We ran rev-vdW-DF2 on Sc2Te3 (space group P2/m, monoclinic) and found that its total spin moment is 0.00 μB/formula unit.
When NH3F (space group R-3m, rhombohedral) is calculated with r2SCAN+D3, the total spin moment is 0.00 μB/formula unit.